Computed values

r²SCAN gives Tb8CoGa3 [P63mc] a net moment without 4f moments of 0.00 μB per formula unit.
r²SCAN predicts that Er10Mn13C18 [I-43m] has a net moment without 4f moments of 4.87 μB per formula unit, a magnetisation without 4f moments of 0.11 T and a spin polarisation at Fermi level percent without 4f moments of 45.
r²SCAN gives ErPaMoO6 [P4_2nm] a net moment without 4f moments of 2 μB per formula unit and a magnetisation without 4f moments of 0.19 T.